Simulation summary

According to r2SCAN+rVV10, NaPtAlO₄ (Imma) has a unit cell volume of 308.6 Å³ and a number of formula units Z of 4. According to optB88-vdW, RhSnS (P2₁/c) has a unit cell volume (Z = 4) of 230.5 Å³. According to r2SCAN+rVV10, ThBe2Si2 (I4/mmm) has a unit cell volume (Z = 2) of 155.8 Å³. According to HSE06, Ag₂SnSTe₂ (P3m1) has a unit cell volume of 146.0 Å³ and a number of formula units Z of 1. According to r2SCAN+D4, B2 PdIn has a unit cell volume of 34.54 Å³ and a number of formula units Z of 1. According to r2SCAN, Ba₃LaMg₁₀Si₆ (I4mm) has a unit cell volume (Z = 2) of 990.3 Å³ and a volume per atom of 24.76 Å³. At the PBEsol, at 300 K with vibrations, on the crystal relaxed again in that level, V (Im3̄m) shows a unit cell volume (2 atoms) of 26.12 Å³. At the r2SCAN level, Zn₄S₂SeTe (C2) shows a unit cell volume (16 atoms) of 357.8 Å³.